| Crystal | Space group | Case | Method | Remark | Result |
|---|---|---|---|---|---|
| NiCuPb2 intermetallic | P-3m1 | - | DFT-HSE06 | - | lowest q = 0 optical phonon frequency ν_opt (minus sign if imaginary) 86.97 cm⁻¹ |
| AlGeTe | R-3m | - | r2SCAN+rVV10 | - | B0 32 GPa |
| manganese iron boride MnFe2B4 | Immm | double counting: fixed, bands: pbesol, kelvin: 600 | PBEsol+DMFT at 600 K with a fixed double counting, paramagnetic | - | band gap of the paramagnetic state from DMFT 0.0 eV; effective mass enhancement from dynamical mean-field theory 3.44; DMFT Sommerfeld coefficient per mole of formula units 88.1 mJ/(mol K²); long-lived local magnetic moment (DMFT) 1.31 Bohr magnetons; instantaneous local moment from dynamical mean-field theory 2.26 Bohr magnetons |
| HgMn(SeO4)2 | C2/m | - | r2SCAN+U | - | n-type DOS effective mass 0.47 m₀; NC (300 K) 8.1e+18 per cm³; energy separation to the next conduction band of the same spin 1.36 eV; hole effective mass 2.4 m₀; effective hole mass for density of states calculations 2.6 m₀; NV (300 K) 1.1e+20 per cm³ |
| alpha-Al2O3 | R-3c | Zn on Al's site next to interstitial Cu | DFT-HSE06 | the host may rearrange around Zn_Al–Cu_i(-2); Zn_Al–Cu_i can rearrange into a lower defect | net spin magnetic moment ms at defect charge -2 0 Bohr magnetons |
| Cr2AlC (chromium aluminum carbide) | R3m | - | DFT-r2SCAN | - | free-carrier plasma energy without interband screening 2.85 eV; lowest-energy plasmon 14.41 eV; opaque-surface solar absorptance α_sol 49 %; daylight transmittance of a 10 nm film 25 %; mean imaginary dielectric constant ε₂ due to interband transitions at wavelengths of 800 to 2500 nm 24 |
| ordered CuIn0.5Al0.5Se2 | I-42m | N_Se, at the defect's most favorable μ limit | r2SCAN with HSE06 band edges | - | defect formation energy E^f for a mid-gap Fermi level 2.61 eV |
| calcium silver silicide Ca2AgSi | Fm-3m | - | DFT-r2SCAN | - | lightness (L*) 75; a* (CIELAB colour) 4; color parameter b* -4; CIELAB chroma C* 6 |
| NiCrO(PO4) | C2/c | - | r2SCAN+U | - | effective mass mn* for electrons 5° away from [10−1] 0.63 m₀; electron m* (∥ b) 2.4 m₀; effective mass mn* for electrons 9° away from [101] 7.0 m₀ |
| C14H15N5O | P-1 | - | r2SCAN+rVV10 shifted to the HSE06 gap | - | refractive index at 33° from [001] at a wavelength of 589 nm 1.62; n(589 nm) at 25° from the a axis 1.96; refractive index n at 17° from [010] (λ = 589 nm) 3.31 |
| RbNiMnS3 | P21/m | - | DFT-r2SCAN | - | electron occupation of the 3p subshell per sulfur atom 4.9; occupied S 3p band center relative to the Fermi level -3.30 eV |
| C10H10Na2O8S2 | P21/c | N on O's site, site 4e at 0.18 0.61 0.84 | DD-RSH-CAM | - | E(0/+1) - E_VBM 1.56 eV; E_CBM - E(0/+1) 3.88 eV; E(-1/0) - E_VBM 3.46 eV; E_CBM - E(-1/0) 1.99 eV |
| TaAl5 intermetallic | P6322 | - | DFT-r2SCAN | - | zz component of the Ta electric-field-gradient tensor in its principal axis system 9.98 ×10²¹ V/m²; tantalum electric field gradient (EFG) asymmetry parameter 0.00; magnitude of the Ta quadrupole coupling constant 765 MHz; highest-frequency Ta NQR line 164 MHz |
| Pd12In3Sn | P4/mmm | - | DFT-r2SCAN | - | reflectivity at 450 nm 61 %; reflectivity at 550 nm 65 %; reflectivity at 633 nm 68 %; reflectivity at 650 nm 68 % |
| LaAsS | Pnma | - | DFT-r2SCAN | - | phonon contribution to the Helmholtz free energy (T = 50 K) 29 meV/atom; phonon contribution to the Helmholtz free energy (T = 100 K) 25 meV/atom; phonon contribution to the Helmholtz free energy (T = 200 K) 6 meV/atom; phonon contribution to the Helmholtz free energy (T = 298 K) -24 meV/atom; phonon contribution to the Helmholtz free energy (T = 600 K) -161 meV/atom; phonon contribution to the Helmholtz free energy (T = 1000 K) -401 meV/atom |
| C16H8O8Th | C2/c | - | r2SCAN+rVV10 | - | valence-band separation Ev1 − Ev2 0.12 eV |